CaFe2O4-type strontium indate, at 300 K by r2SCAN => median speed (heat carriers along the best direction) 2.2 km/s, median lifetime (heat carriers along the best direction) 6.4 ps
Co2MnSe4 (space group C2/m), at 600 K by r2SCAN => median speed (heat carriers along the worst direction) 1.1 km/s, median lifetime (heat carriers along the worst direction) 3.1 ps
RhScCa3O6 (space group R-3c, #167), at 300 K by r2SCAN => median speed (heat carriers along the worst direction) 2.5 km/s, median lifetime (heat carriers along the worst direction) 3.4 ps
chromium thiophosphate (space group P-1, #2), at 600 K by r2SCAN+rVV10 => median speed (heat carriers along the worst direction) 1.1 km/s, median lifetime (heat carriers along the worst direction) 7.4 ps